Ge(SO₃)₂ (space group P2₁/c) | r²SCAN | hole mass (at 11° from c) 5.1 m_e | hole mass (along b) 9.9 m_e | hole mass (at 11° from the normal to the bc plane) 32 m_e
Hg₃OCl₂ (space group P1̄) | r2SCAN+rVV10 | hole mass (at 10° from [011]) 1.3 m_e | hole mass (at 22° from the normal to the ac plane) 1.9 m_e | hole mass (at 12° from a) 7.6 m_e